Computed values

FeCuTmBaO5 [No. 99]
functional: PBEsol, harmonic
maximum lattice vibrational frequency at the PBEsol level: 610 cm-1
largest imaginary phonon frequency from PBEsol (shown as negative, 0 if none): 0 cm-1
minimum PBEsol ω_opt at Γ (< 0 if imaginary): 80 cm-1

CoSmSrO4 [No. 107]
functional: PBEsol, harmonic
maximum lattice vibrational frequency at the PBEsol level: 698 cm-1
largest imaginary phonon frequency from PBEsol (shown as negative, 0 if none): 0 cm-1
minimum PBEsol ω_opt at Γ (< 0 if imaginary): 107 cm-1

CuDy2RbSe4 [No. 63]
functional: PBEsol, harmonic
maximum lattice vibrational frequency at the PBEsol level: 214 cm-1
largest imaginary phonon frequency from PBEsol (shown as negative, 0 if none): 0 cm-1
minimum PBEsol ω_opt at Γ (< 0 if imaginary): 26 cm-1
average Cu vibrational frequency (PBEsol): 123 cm-1
Cu RMS thermal displacement per Cartesian direction at 298 K from PBEsol: 0.119 Å
Cu RMS thermal displacement per Cartesian direction at 0 K from PBEsol: 0.0513 Å

SnPm3Se2 [No. 71]
functional: PBEsol, harmonic
maximum lattice vibrational frequency at the PBEsol level: 186 cm-1
largest imaginary phonon frequency from PBEsol (shown as negative, 0 if none): 0 cm-1
minimum PBEsol ω_opt at Γ (< 0 if imaginary): 66 cm-1
average Sn vibrational frequency (PBEsol): 128 cm-1
Sn RMS thermal displacement per Cartesian direction at 298 K from PBEsol: 0.083 Å
Sn RMS thermal displacement per Cartesian direction at 0 K from PBEsol: 0.0362 Å

FeMgGd2O6 [No. 148]
functional: PBEsol, harmonic
maximum lattice vibrational frequency at the PBEsol level: 713 cm-1
largest imaginary phonon frequency from PBEsol (shown as negative, 0 if none): 0 cm-1
minimum PBEsol ω_opt at Γ (< 0 if imaginary): 68 cm-1

Sm2InGe2 [P4/mbm]
functional: PBEsol, harmonic
maximum lattice vibrational frequency at the PBEsol level: 224 cm-1
largest imaginary phonon frequency from PBEsol (shown as negative, 0 if none): 0 cm-1
minimum PBEsol ω_opt at Γ (< 0 if imaginary): 68 cm-1
average Ge vibrational frequency (PBEsol): 150 cm-1
Ge RMS thermal displacement per Cartesian direction at 298 K from PBEsol: 0.091 Å
Ge RMS thermal displacement per Cartesian direction at 0 K from PBEsol: 0.0424 Å

ZnNdSbO [No. 129]
functional: PBEsol, harmonic
maximum lattice vibrational frequency at the PBEsol level: 509 cm-1
largest imaginary phonon frequency from PBEsol (shown as negative, 0 if none): 0 cm-1
minimum PBEsol ω_opt at Γ (< 0 if imaginary): 53 cm-1
average Sb vibrational frequency (PBEsol): 109 cm-1
Sb RMS thermal displacement per Cartesian direction at 298 K from PBEsol: 0.116 Å
Sb RMS thermal displacement per Cartesian direction at 0 K from PBEsol: 0.0414 Å

CuTb2KS4 [No. 63]
functional: PBEsol, harmonic
maximum lattice vibrational frequency at the PBEsol level: 335 cm-1
largest imaginary phonon frequency from PBEsol (shown as negative, 0 if none): 0 cm-1
minimum PBEsol ω_opt at Γ (< 0 if imaginary): 35 cm-1
average Cu vibrational frequency (PBEsol): 127 cm-1
Cu RMS thermal displacement per Cartesian direction at 298 K from PBEsol: 0.106 Å
Cu RMS thermal displacement per Cartesian direction at 0 K from PBEsol: 0.0493 Å